DFT-r2SCAN gives BiSn5La8 (#82) a ρλ product along the least favorable axis of 54.9 ×10⁻¹⁶ Ω m².
DFT-r2SCAN gives Zn4Cu2Ca3 (#12) a ρλ product along the least favorable axis of 15.6 ×10⁻¹⁶ Ω m².
DFT-r2SCAN gives SrPd7Sn2P2 (C2/m) a ρλ product along the least favorable axis of 37.4 ×10⁻¹⁶ Ω m².
DFT-r2SCAN gives Ga4In3Au4 (#71) a ρλ product along the least favorable axis of 16.2 ×10⁻¹⁶ Ω m².
DFT-r2SCAN predicts that Nb2TaHfC4 (#10) has a ρλ product along the least favorable axis of 11.0 ×10⁻¹⁶ Ω m².
r²SCAN+rVV10 predicts that BaTe6 (#11) has a ρλ product along the least favorable axis of 673 ×10⁻¹⁶ Ω m².
DFT-r2SCAN gives EuAg4Sb2 (R-3m) a ρλ product along the least favorable axis of 37.8 ×10⁻¹⁶ Ω m² and a degree of spin polarization of the current of 16 %.
DFT-r2SCAN gives Co5Fe (#65) a ρλ product along the least favorable axis of 9.10 ×10⁻¹⁶ Ω m² and a degree of spin polarization of the current of 54 %.